Task: estimate the PBEsol result for Y4Si2N [I4/mmm].
Answer: cell volume (Z = 2) 307.3 Å³

Q: What does PET-OMat-S (machine-learned potential) give for Al2Cu [I4/mmm]?
A: The cell volume is 87.01 Å³, the number of atoms in the cell is 6 and the volume per atom is 14.50 Å³.